{"formula": "Li2RuBr6", "sg": "#148", "xc": "rVV10", "unit cell volume (hexagonal axes, 27 atoms) [Å³]": 665.9, "volume per atom [Å³]": 24.66}
{"formula": "Sr3GaO", "sg": "#221", "xc": "BLYP", "unit cell volume (Z = 1) [Å³]": 142.3}
{"formula": "ullmannite-type PdSbS", "xc": "DFT (PBE)", "unit cell volume [Å³]": 246.1, "number of atoms in the cell": 12}
{"formula": "Ca3Au6Si2Ge4", "sg": "#42", "xc": "DFT (PBEsol)", "unit cell volume [Å³]": 1181, "number of atoms in the cell": 60, "volume per atom [Å³]": 19.69}
{"formula": "ZrFeCoGe2", "sg": "#119", "xc": "r2SCAN meta-GGA", "unit cell volume (10 atoms) [Å³]": 151.1, "volume per atom [Å³]": 15.11}
{"formula": "AlGaB2P4", "sg": "#111", "xc": "DFT-LDA", "unit cell volume [Å³]": 122.2, "number of formula units Z": 1, "volume per atom [Å³]": 15.27}
{"formula": "Sc4Rh3Cu", "sg": "P4/mmm", "xc": "vdW-DF3-opt1", "unit cell volume (8 atoms) [Å³]": 130.6, "volume per atom [Å³]": 16.32}
{"formula": "HgCdSn2Sb4", "sg": "#82", "xc": "r2SCAN+rVV10", "unit cell volume [Å³]": 549.8, "number of formula units Z": 2, "volume per atom [Å³]": 34.36}
{"formula": "PtCuO2", "sg": "#166", "xc": "DFT (PBEsol)", "unit cell volume (hexagonal axes) [Å³]": 130.7, "number of formula units Z": 3}
{"formula": "Li2Mn5O10", "sg": "#2", "xc": "r2SCAN+U", "unit cell volume [Å³]": 174.9, "number of atoms in the cell": 17}
{"formula": "AgPt5", "sg": "P4/mmm", "xc": "DFT (PBEsol)", "unit cell volume (6 atoms) [Å³]": 91.56, "volume per atom [Å³]": 15.26}
{"formula": "spinel MgSc2Se4", "sg": "#227", "xc": "r2SCAN meta-GGA", "unit cell volume [Å³]": 1396, "number of atoms in the cell": 56, "volume per atom [Å³]": 24.92}
{"formula": "CaFeIn3O4", "sg": "#59", "xc": "r2SCAN meta-GGA", "unit cell volume (18 atoms) [Å³]": 264.6, "volume per atom [Å³]": 14.70}
{"formula": "CaCu2Zn2", "sg": "#139", "xc": "r2SCAN meta-GGA", "unit cell volume (Z = 2) [Å³]": 172.3, "volume per atom [Å³]": 17.23}
{"formula": "LaScO3", "sg": "#11", "xc": "r2SCAN meta-GGA", "unit cell volume [Å³]": 159.1, "number of formula units Z": 2, "volume per atom [Å³]": 15.91}
{"formula": "NbPtPd4", "sg": "#10", "xc": "DFT (PBEsol)", "unit cell volume [Å³]": 89.76, "number of atoms in the cell": 6}
{"formula": "NaTiNi2F10", "sg": "#43", "xc": "PBE+U", "unit cell volume (Z = 8) [Å³]": 1534}
{"formula": "Cu6Sn5", "sg": "C2/c", "xc": "DFT-LDA", "unit cell volume [Å³]": 739.5, "number of atoms in the cell": 44, "volume per atom [Å³]": 16.81}
{"formula": "GeSiCSn", "sg": "#160", "xc": "rev-vdW-DF2", "unit cell volume (hexagonal axes, 12 atoms) [Å³]": 212.1}
{"formula": "Nb8Ta3AlMo4", "sg": "Pm-3m", "xc": "PET-OMat-S (machine-learned potential)", "unit cell volume (16 atoms) [Å³]": 279.8}
{"formula": "GdFeC2", "sg": "#38", "xc": "r2SCAN meta-GGA", "remark": "doubtful", "unit cell volume (Z = 2) [Å³]": 101.2}
{"formula": "Ni2CuIn", "sg": "#123", "xc": "DFT (PBEsol)", "unit cell volume [Å³]": 51.11, "number of formula units Z": 1, "volume per atom [Å³]": 12.78}
{"formula": "Ag2TeI6", "sg": "#148", "xc": "DFT-LDA", "unit cell volume (hexagonal axes, 27 atoms) [Å³]": 894.9}
{"formula": "SnMo2O7", "sg": "Pnna", "xc": "r2SCAN+rVV10", "unit cell volume [Å³]": 463.2, "number of atoms in the cell": 40}